{"formula": "In3Lu", "sg": "#221", "case": "(110) slab", "xc": "PBE", "work function [eV]": 3.9}
{"formula": "ZrMnIr2", "sg": "Fm-3m", "case": "double counting: fixed, kelvin: 600", "xc": "PBEsol+DMFT at 600 K with a fixed double counting, paramagnetic", "paramagnet's gap by DMFT [eV]": 0.0, "paramagnet's largest lasting local moment along one axis by DMFT [μB]": 4.0, "largest instantaneous local moment along one axis by DMFT [μB]": 4.13}